{"formula": "Ta2NbGa", "sg": "P4/mmm, #123", "xc": "DFT (r2SCAN)", "Ta 5d contribution to N(E_F) in states per eV per Ta atom": 0.60, "Nb 4d contribution to N(E_F) in states per eV per Nb atom": 0.38, "Ga 4s contribution to N(E_F) in states per eV per Ga atom": 0.015, "Ga 4p contribution to N(E_F) in states per eV per Ga atom": 0.12}
{"formula": "AgIn2Sn", "sg": "P4/mmm, #123", "xc": "DFT (r2SCAN)", "Ag 4d contribution to N(E_F) in states per eV per Ag atom": 0.045, "In 5s contribution to N(E_F) in states per eV per In atom": 0.15, "In 5p contribution to N(E_F) in states per eV per In atom": 0.27, "Sn 5s contribution to N(E_F) in states per eV per Sn atom": 0.087, "Sn 5p contribution to N(E_F) in states per eV per Sn atom": 0.35}
{"formula": "Sr2NiNbO6", "sg": "C2/m, #12", "xc": "r²SCAN+U", "Sr 4d contribution to N(E_F) in states per eV per Sr atom": 0.002, "Ni 3d contribution to N(E_F) in states per eV per Ni atom": 0.39, "Nb 4d contribution to N(E_F) in states per eV per Nb atom": 0.038, "O 2p contribution to N(E_F) in states per eV per O atom": 0.14}
{"formula": "Ag3Au3Ga2", "sg": "Cmcm, #63", "xc": "DFT (r2SCAN)", "Ag 4d contribution to N(E_F) in states per eV per Ag atom": 0.054, "Au 5d contribution to N(E_F) in states per eV per Au atom": 0.081, "Ga 4s contribution to N(E_F) in states per eV per Ga atom": 0.098, "Ga 4p contribution to N(E_F) in states per eV per Ga atom": 0.45}